DFT results

Crystal & Symmetry & Theory & Result \\
\hline
CaPbGe & F-43m & DFT-r2SCAN & cell volume V 364.2 Å³; number of formula units Z 4; volume per atom 30.35 Å³ \\
HfRuTe & F-43m & DFT-r2SCAN & unit cell volume (12 atoms) 245.5 Å³; volume per atom 20.46 Å³ \\
NiSi2 (nickel disilicide) & Fm-3m & DFT (LDA) & unit cell volume (Z = 4) 153.7 Å³ \\
In3AlN3As & Pm & SOGGA11 & volume of the conventional unit cell (8 atoms) 142.1 Å³ \\
ordered MgSn0.5Si0.5P2 & I-4 & DFT-r2SCAN & volume of the conventional unit cell (16 atoms) 366.2 Å³ \\
Si5Ge3Sn2 & R3m & GFN1-xTB (tight binding) & volume of the conventional unit cell (hexagonal axes) 738.0 Å³; number of formula units Z 3 \\
Si2GeC & P-4m2 & DFT-PBEsol & unit cell volume (4 atoms) 59.69 Å³ \\
CoAsO4 & I4_1md & r²SCAN+U & volume of the conventional unit cell 214.6 Å³; number of atoms in the cell 24; volume per atom 8.940 Å³ \\